DFT results

Within r²SCAN, O6 Pd1 Sr1 Te1 (space group No. 149) (at 600 kelvin) is found to have a phonon thermal conductivity of 4.8 W/(m·K), a lattice thermal conductivity without isotope scattering of 4.8 W/(m·K), a lattice thermal conductivity at a grain size of 100 nm of 3.8 W/(m·K), a lattice thermal diffusivity of 1.8 mm²/s, a CV of 2.70 MJ/(m³ K) and a specific-heat-weighted anharmonic phonon linewidth in percent of frequency of 1.7. Within r²SCAN, YNi2Zn9 (space group I41/amd) is found to have an electric field gradient (EFG) Vzz at yttrium nuclei of -0.75 ×10²¹ V/m², an Y quadrupolar asymmetry parameter ηQ of 0.00, an electric field gradient (EFG) Vzz at nickel nuclei of 1.95 ×10²¹ V/m², a Ni quadrupolar asymmetry parameter ηQ of 0.22, a size of the Ni NMR quadrupolar coupling CQ of 7.63 MHz and a highest Ni NQR frequency of 3.84 MHz. Fe3 In4 Mn1 (space group No. 123) was studied in r2SCAN+rVV10 (remark: doubtful: it relaxed to a cell whose proportions differ from the given one's by over 8%), where its longitudinal sound speed in the polycrystalline material equals 4.329 km/s, its transverse sound velocity vt of the polycrystalline aggregate equals 2.372 km/s and its elastic Debye temperature θD equals 306.5 K. Within r2SCAN+rVV10, the (001) surface of Ag2Te2S (space group C2/m) (ending in S over Ag) is found to have a Δz of surface S (positive away from the slab center) of -0.10 Å.